Calculated properties

## Pm-3m PrMg(100) on I-4 ZnGa2Te4(100)
r2SCAN+rVV10 with HSE06 band edges results
remark: this method failed a lab check: a barrier's change between two metals on one substrate; 4f levels left out
n-type SBH: 0.63 eV
p-type SBH: 0.91 eV

## Pt(001)/LiGaO<sub>2</sub>(010) (β-NaFeO2 type) stack
r2SCAN+rVV10 with HSE06 band edges results
n-type SBH: 2.08 eV

## VRh contact on α-Ga<sub>2</sub>O<sub>3</sub>(11-20)
r2SCAN with HSE06 band edges results
remark: this method failed its lab check
n-type SBH: 0.91 eV
p-type SBH: 3.71 eV

## cubic Sc<sub>2</sub>O<sub>3</sub>(110) with a hexagonal Zr<sub>5</sub>Al<sub>3</sub>C(10-10) overlayer
r2SCAN+rVV10 with HSE06 band edges results
remark: this method failed a lab check: a barrier's change between two metals on one substrate
n-type SBH: 1.34 eV
p-type SBH: 4.35 eV

## cubic ZnS(111)B with a fcc Ag(111) overlayer, fit 2
r2SCAN+rVV10 with HSE06 band edges results
remark: this method failed a lab check: a barrier's change between two metals on one substrate
n-type SBH: 2.02 eV
p-type SBH: 1.39 eV
lab value: Ag on ZnS: Schottky barrier for electrons = 1.65 eV (300 K, vacuum cleaved, photoresponse)

## PdZn contact on Ge(110)
r2SCAN with HSE06 band edges results
remark: this method failed its lab check
n-type SBH: 0.53 eV
p-type SBH: 0.12 eV

## Au(111)/HfO<sub>2</sub>(100) (polar orthorhombic hafnia structure) stack
r2SCAN+rVV10 with HSE06 band edges results
n-type SBH: 2.28 eV
lab value: Au on HfO2: Schottky barrier for electrons = 3.7 eV (ALD film on (100) Si, internal photoemission)

## CoSi<sub>2</sub> contact on Si(111), with segregated O
r2SCAN with HSE06 band edges results
remark: this method failed its lab check
n-type SBH: 0.46 eV
p-type SBH: 0.66 eV

## cubic InP(110) with a monoclinic CoGe(100) overlayer
r2SCAN+rVV10 with HSE06 band edges results
remark: this method failed a lab check: a barrier's change between two metals on one substrate
n-type SBH: 0.28 eV
p-type SBH: 1.10 eV

## monoclinic MnPS<sub>3</sub>(001) with a cubic TiW(100) [bcc (100)] overlayer
r2SCAN+rVV10 with HSE06 band edges results
remark: this method failed a lab check: a barrier's change between two metals on one substrate
n-type SBH: 1.13 eV
p-type SBH: 1.86 eV

## tetragonal SmSF(001) with a bcc K(100) overlayer
r2SCAN+rVV10 with HSE06 band edges results
remark: this method failed a lab check: a barrier's change between two metals on one substrate; 4f levels left out
n-type SBH: -0.543 eV
p-type SBH: 2.58 eV

## Sc dopant on the interfacial Mo site of the MoSi<sub>2</sub>(110)/Si(001) contact, 1.12×10¹⁴ per cm²
HSE06 results
remark: another sort of site lies lower; a nearly equal site gives another shift; an idealized interface; the same calculation in r2SCAN failed its lab check
n-type Schottky barrier height: 0.65 eV
barrier height for hole injection from the contact: 0.50 eV

## WSi<sub>2</sub>(110)/Si(111) contact with Al dopant atoms on interfacial Si sites, 1.95×10¹⁴ per cm²
r²SCAN results
remark: an idealized interface; this method failed its lab check
n-type Schottky barrier height: 0.46 eV
barrier height for hole injection from the contact: 0.32 eV

## Be contact on diamond(001)
r2SCAN with HSE06 band edges results
remark: this method failed its lab check
n-type SBH: 4.40 eV
p-type SBH: 0.89 eV

## orthorhombic ScAlN<sub>2</sub>(100) [wurtzite (11-20)] with a trigonal Ta<sub>2</sub>C(10-10) overlayer
r2SCAN+rVV10 with HSE06 band edges results
remark: this method failed a lab check: a barrier's change between two metals on one substrate
n-type SBH: 1.37 eV
p-type SBH: 2.84 eV

## monoclinic LaNbO<sub>4</sub>(010) with a tetragonal YSi<sub>2</sub>(103) overlayer
r2SCAN+rVV10 with HSE06 band edges results
remark: this method failed a lab check: a barrier's change between two metals on one substrate
n-type SBH: 0.77 eV
p-type SBH: 4.50 eV